DFT results

DFT-r2SCAN predicts that zinc metaarsenite (ZnAs2O4) in P42/mbc (at T = 600 K) has a median vg of heat-carrying phonons along the κ_max direction of 2.1 km s⁻¹ and a median τ of heat-carrying phonons along the κ_max direction of 2.0 ps.